Hf5FeSb2 (space group C2/c), Mo substituting for Fe, 1 in 4; GGA-PBEsol; density of states within about 0.4 eV of the Fermi level 0.940 states/eV per atom
Ag5Li4 (space group I4/mmm); r²SCAN; formation energy -0.04 eV/atom
GeBiS (space group C2/m); SCAN+rVV10 (remark: doubtful: it includes the strain energy of another functional's geometry); formation energy -0.14 eV/atom
SnBaTe₂ (space group P2₁/c), for T = 300 K; r2SCAN+rVV10; median speed (heat carriers along the best direction) 1.1 km/s; median lifetime (heat carriers along the best direction) 5.4 ps
Tl₃Sr (space group Pm3̄m); r²SCAN; unscreened plasma energy of free electrons 7.14 eV; lowest plasmon 9.94 eV; plasmonic quality −ε1/ε2 at 633 nm 2.9; sunlight absorbed by an opaque piece 15 %; daylight through a 10 nm film 39 %; mean interband ε2 from 800 to 2500 nm 34
CuPtPS2 (space group Cmc21), at 300 K; r²SCAN; median speed (heat carriers along the best direction) 2.4 km/s; median lifetime (heat carriers along the best direction) 40 ps
Au₂BaSbAs (space group P2₁/m); r2SCAN+rVV10; elastic constant (C44) 34.7 GPa; elastic constant (C55) 33.9 GPa; elastic constant (C66) 29.1 GPa; elastic constant (C15) 3.2 GPa; elastic constant (C25) -5.2 GPa; elastic constant (C35) 5.2 GPa
AlHO (space group Cmmm); r²SCAN; calculated least direct gap 4.43 eV